According to r²SCAN, the (112̄0) facet of GaBAs₂ (P3m1) (11.0 Å slab) has an E_vac − E_CBM of 4.18 eV.

According to r²SCAN, Y₄AuTeS₂ (P2/m) has a Re(ε) at 633 nm of -3.3 and a dielectric loss factor ε″ at 633 nm wavelength of 8.2.

According to r²SCAN, Na₅VO₅ (Pbcm) has a VB1–VB2 splitting of 0.00 eV.

At the r²SCAN + spin-orbit coupling level, Sr₈P₅F (I4̄) shows a Seebeck coefficient S_a of the undoped material at 900 K of -58 μV K⁻¹ and a Seebeck coefficient S_c of the undoped material at 900 K of -632 μV K⁻¹.

According to GGA-PBEsol, Nb2MoO3 (P4/mmm) (remark: the magnetic order is undecided) has a maximum local magnetic moment of 0.19 Bohr magnetons, a saturation magnetisation μ_0M_s of 0.00 T, a Fermi-level spin polarization magnitude of 0.00 % and an energy advantage of parallel spin alignment over the best alternative arrangement of -2 meV per magnetic atom.

According to r²SCAN+U, La3MoO7 (Pmn21) has a saturation magnetisation μ_0M_s of 0.071 T.

According to r²SCAN+rVV10, a MoₓW₁₋ₓSe₂ (x = 0.25)/tungsten diselenide heterobilayer has an E_b of 17.5 meV Å⁻², an interlayer separation of 3.55 angstrom and an interface dipole of 0.0221 eV.

At the r²SCAN + spin-orbit coupling level, hole carriers in Ca₄BiSbS (I4mm) (remark: The undoped crystal's own electrons and holes change the coefficient by 10 μV/K or more up to 10¹⁸ per cm³ at 900 K, and the second set's often at heavier doping and lower temperature too. Those values hang on the gap, and on giving electrons and holes the same relaxation time. r2SCAN usually makes a gap too narrow) shows a maximum PF/τ at 300 K of 3.0 ×10¹⁰ W/(m K² s), a maximum PF/τ at 600 K of 9.6 ×10¹⁰ W/(m K² s) and a maximum PF/τ at 900 K of 17 ×10¹⁰ W/(m K² s).

According to ωB97X, GaAl₂P₂As (P3m1) has a calculated smallest valence-to-conduction band gap at the same k-point of 7.097 eV.

At the r²SCAN level, Pd2Pt3In2 (C2/m) shows a bare Drude plasma energy of 5.31 eV, a minimum unscreened ħω_p over polarizations of 4.51 eV, a plasmonic figure of merit −ε′/ε″ at 633 nm of 0.39, an opaque-surface solar absorptance α_sol of 36 %, a T_lum (film thickness 10 nm) of 28 % and a width of the energy range where the principal components of Re ε differ in sign of 0.00 eV.

At the r²SCAN level, Au2CuAl (Cm) shows a mean Au Bader volume of 20.9 Å3, a mean Cu Bader volume of 12.3 Å3 and a mean Al Bader volume of 6.7 Å3.

According to r²SCAN + spin-orbit coupling, n-type conduction in KLi₂BO₃ (Pnma) has a thermopower at 300 K for a doping level of 1e+18 cm⁻³ of -423 μV K⁻¹, a thermopower at 300 K for a doping level of 1e+19 cm⁻³ of -231 μV K⁻¹ and a thermopower at 300 K for a doping level of 1e+20 cm⁻³ of -78 μV K⁻¹.

Measurements on MgCO3 (R-3c) find a = 4.633, c = 15.016 Å (magnesite, synthetic). At the optB88-vdW level, magnesite (magnesium carbonate) (R3̄c) shows a lattice constant a of 4.664 angstrom and a c of 14.990 angstrom.

According to r²SCAN + spin-orbit coupling, Li₂BaSi (Pmmn) (remark: The undoped crystal's own electrons and holes change the coefficient by 10 μV/K or more up to 10²⁰ per cm³ at 300 K, up to 10²⁰ at 600 K and up to 10²⁰ at 900 K, and the second set's often at heavier doping and lower temperature too. Those values hang on the overlap, and on giving electrons and holes the same relaxation time. r2SCAN can close a real gap. HSE06 gives these bands no gap) has a 300 K thermoelectric power (TEP) without doping of 13 μV K⁻¹, a 600 K thermoelectric power (TEP) without doping of 13 μV K⁻¹ and a 900 K thermoelectric power (TEP) without doping of 9 μV K⁻¹.

At the r²SCAN+rVV10 with HSE06 band edges level, cubic cesium lead bromide (100) with a zirconium dichloride (0001) overlayer, lattice match 2 shows a valence-band offset (ZrCl₂ minus CsPbBr₃) of 0.364 eV and a conduction-band offset (ZrCl₂ minus CsPbBr₃) of 0.710 eV.

According to r²SCAN+rVV10 with HSE06 band edges, a hexagonal lanthanum(0001)/MgO₂H₂(0001) stack (remark: this method failed a lab check: a barrier's change between two metals on one substrate) has a Φ_Bn of 1.34 eV and a Φ_Bp of 5.20 eV.

According to DD-RSH-CAM, a silver-on-magnesium antisite in maricite-type AgMgVO₄ has a donor level (+/0) above E_v of 0.33 eV, a donor level (+/0) below E_c of 4.91 eV, an acceptor level (0/-) above E_v of 1.75 eV and an acceptor level (0/-) below E_c of 3.49 eV.

According to r²SCAN, Nb₃Ru₄Cu (I4/mmm) has a mean atoms-in-molecules (AIM) charge on Nb of 1.26 e, a mean atoms-in-molecules (AIM) charge on Ru of -0.93 e and a mean atoms-in-molecules (AIM) charge on Cu of -0.06 e.

At the r²SCAN level, V2Mo2Al (C2/m) shows a V 3d PDOS per atom integrated over occupied states of 3.9, an occupied V 3d band centre relative to E_F of -1.45 eV, a Mo 4d PDOS per atom integrated over occupied states of 5.4, an occupied Mo 4d band centre relative to E_F of -2.21 eV, an Al 3p PDOS per atom integrated over occupied states of 2.4 and an occupied Al 3p band centre relative to E_F of -2.84 eV.

At the r²SCAN level, LaPd₂Zn₂ (I4/mmm) shows a density of states at the Fermi level of 0.46 per eV per atom.

According to r²SCAN, CaNbSbO₆ (P3̄1c) (temp. 600 K) has a frequency below which phonons contribute 50% of κ_L in 100 nm grains of 76 1/cm and a frequency below which phonons contribute 90% of κ_L in 100 nm grains of 243 1/cm.

According to r²SCAN+rVV10, Li4B2O5 (C2/c) has a bulk elastic modulus of 76 GPa.

According to HSE, In2VCl5 (Imm2) has a calculated direct band gap of 2.16 eV.

According to r²SCAN, Rb₂PbUO₆ (Fm3̄m) has a convex hull distance ΔE_hull of 5 meV/atom, an energy of cohesion of 4.96 eV/atom, a density ρ of 7.55 g/cm³ and a ΔE_f with SOC of -2.272 eV/atom.

At the r²SCAN level, Ag₃SeF (R3) shows a convex hull distance ΔE_hull of 42 meV/atom, an energy of cohesion of 2.93 eV/atom and a density ρ of 6.93 g/cm³.

According to r²SCAN, ordered Sc₀.₅Al₀.₅N (P4/mmm) (6 GPa) has a lowest zone-center optical phonon frequency (negative if imaginary) of 190.8 1/cm.

As measured, ErTi2Ga4 (I4/mmm) has a = 6.706, c = 5.47 Å (YbMo2Al4 type, powder diffraction) and a density of 7.32 g/cm³ (YbMo2Al4 type, X-ray density, powder diffraction). At the GGA-PBEsol level, ErTi₂Ga₄ (I4/mmm) shows a lattice constant a of 6.678 angstrom, a c of 5.366 angstrom, a density ρ of 7.520 g/cm³ and an average distance from each atom to its closest neighbor of 2.683 angstrom.

At the HSE level, a beryllium interstitial in Be₂PN₃ (Cmc2₁) shows a transition level (2+/0) above E_v of 4.15 eV, a transition level (2+/0) below E_c of 2.18 eV, an acceptor level (0/-) above E_v of 5.66 eV and an acceptor level (0/-) below E_c of 0.67 eV.

At the SevenNet-0 (machine-learned potential) level, Ru₇Co (R3̄m) shows a lowest zone-center optical phonon frequency (negative if imaginary) of -72.11 1/cm.

At the r²SCAN level, Eu₂Ir₃Ga₉ (Cmcm) shows a density of states at the Fermi level of 0.48 per eV per atom.

At the r²SCAN level, HfZr₂Au (P4mm) shows a L* value of 83, an a* coordinate in CIELAB color space of 0.00, a b* (CIELAB color) of 8 and a CIE 1976 a,b chroma of 8.

According to HSE, a boron vacancy defect next to a carbon dopant on a nitrogen site in boron nitride (F4̄3m) (remark: C_N–v_B can rearrange into a lower defect) has an E_b (positive means attraction) for C(N)⁰ + v(B)⁰ -> (C(N)–v(B))⁰ of 2.14 eV, an E_b (positive means attraction) for C(N)⁻ + v(B)⁰ -> (C(N)–v(B))⁻ of 1.06 eV and an E_b (positive means attraction) for C(N)⁻ + v(B)⁻ -> (C(N)–v(B))²⁻ of 0.62 eV.